{"compound": "La2MgGeO6", "space_group": "R-3", "system": "Ni on Mg's site, in the growth that favours it most", "method": "r2SCAN with HSE06 band edges", "remark": "further charges may be stable", "energy of formation for net charge +2 with the electron chemical potential at the VBM [eV]": -3.01, "energy of formation for net charge -1 with the electron chemical potential at the VBM [eV]": 5.15, "energy of formation for net charge -2 with the electron chemical potential at the VBM [eV]": 9.91}
{"compound": "β-AlIn0.25Ga0.75O3/β-(Al0.375Ga0.625)2O3 heterojunction, strained to β-(Al0.375Ga0.625)2O3 (−201)", "method": "a dielectric-dependent hybrid + SOC", "conduction band offset Ec(β-(Al0.375Ga0.625)2O3) − Ec(β-AlIn0.25Ga0.75O3) [eV]": -0.009, "computed Eg(β-AlIn0.25Ga0.75O3) [eV]": 5.834, "computed Eg(β-(Al0.375Ga0.625)2O3) [eV]": 5.946}
{"compound": "Ag2AsOF5", "space_group": "#44", "method": "DFT-PBEsol", "median optical transition energy [eV]": 9.112}
{"compound": "film of iridium monosilicide on silicon(001), with interfacial Ag", "method": "r2SCAN with HSE06 band edges", "remark": "this method failed its lab check", "Schottky barrier Φn [eV]": 0.61, "Schottky barrier Φp [eV]": 0.51}
{"compound": "Ba(BrO3)2·H2O", "space_group": "#15", "method": "DFT-r2SCAN", "modulus of the hydrogen nuclear quadrupole coupling e²Qq/h [MHz]": 0.267, "highest-frequency H NQR line [MHz]": 0.208, "bromine electric field gradient (Vzz) [×10²¹ V/m²]": -45.9, "bromine electric field gradient (EFG) asymmetry parameter": 0.03, "modulus of the bromine nuclear quadrupole coupling e²Qq/h [MHz]": 343, "highest-frequency Br NQR line [MHz]": 171}
{"compound": "HfTaTi2Se8", "space_group": "#8", "system": "nanosheet, 1-layer-thick film", "method": "r2SCAN+D3(BJ)", "cleavage energy Ecl [J/m2]": 0.41}
{"compound": "YTeBr", "space_group": "#59", "system": "+1% (001) biaxial strain", "method": "PET-MAD-S 1.6+D3(BJ) (machine-learned potential)", "lowest zone-centre optic mode frequency (negative when imaginary) [cm-1]": 45.45}
{"compound": "MgScAlHfO6", "space_group": "#146", "method": "DFT-r2SCAN", "volumetric mass density [g/cm³]": 5.745, "avg. NN distance rNN [angstrom]": 1.972, "lattice parameter along the a axis [angstrom]": 5.149, "unit cell dimension c [angstrom]": 14.00, "average distance from the Sc site to its 6 nearest neighbors [angstrom]": 2.121}
{"compound": "SnSTe", "space_group": "R3m", "system": "neutral Sn-on-Te antisite (3-fold site), 24-atom cell", "method": "DFT (LDA)", "near-Fermi-level density of states (DOS, window half-width ≈ 0.4 eV) [states/eV per atom]": 0.387}
{"compound": "MgZnSn2As4", "space_group": "#82", "system": "tin vacancy, 2d site at (0, 0.5, 0.75), at the chemical potential limit giving the lowest defect formation energy", "method": "r2SCAN+rVV10 with HSE06 band edges", "ΔHf (EF = E_VBM + Eg/2) [eV]": 1.76}
{"compound": "MgScCu2", "space_group": "#225", "system": "-1% (111) biaxial strain", "method": "DFT (LDA)", "near-Fermi-level density of states (DOS, window half-width ≈ 0.2 eV) [states/eV per atom]": 0.712, "⟨vF⟩ [10⁵ m/s]": 4.724}
{"compound": "Mg6In2Sn", "space_group": "P42/mnm", "method": "DFT-r2SCAN", "number of electrons in occupied 5s states per In atom": 1.6, "indium 5s band centre (filled states only, Fermi level at zero) [eV]": -5.51, "number of electrons in occupied 5p states per In atom": 3.2, "indium 5p band centre (filled states only, Fermi level at zero) [eV]": -2.75, "number of electrons in occupied 5s states per Sn atom": 1.7, "tin 5s band centre (filled states only, Fermi level at zero) [eV]": -7.13}